{"formula": "FeAlTiO5", "sg": "C2/m, #12", "xc": "r2SCAN+U", "magnetic moment [μB per formula unit]": 0.00}
{"formula": "Mo2O2IBr3", "sg": "P1", "xc": "PBEsol+SOC", "remark": "doubtful; another spin order may be lower", "total magnetization per formula unit [μB]": 2.08}
{"formula": "Cs2KMoBr3F3", "sg": "Fmm2, #42", "xc": "r2SCAN+D3(BJ)-ATM", "remark": "another spin order may be lower", "net moment [μB/formula unit]": 3.0}
{"formula": "molybdenum dichloride", "sg": "C2/m, #12", "xc": "r2SCAN+U+rVV10", "total magnetization per formula unit [μB]": 0.00}